DFT results

1. Fm-3m Ar(110) on Ia-3 Gd2O3(110): r2SCAN+rVV10 with HSE06 band edges (remark: 4f levels left out) valence-band offset (film minus the substrate) -5.54 eV, conduction-band offset (film minus the substrate) -0.52 eV